First-principles data

SrMgZn<sub>2</sub>H<sub>7</sub>F in #38 by PET-MAD-S 1.6+D3(BJ) (machine-learned potential) (remark: doubtful: the cell and its end members may not have kept one structure) => SrMgZn<sub>2</sub>F<sub>8</sub>–SrMgZn<sub>2</sub>H<sub>8</sub> mixing energy (Cmmm endmembers as reference) -7.908 meV per atom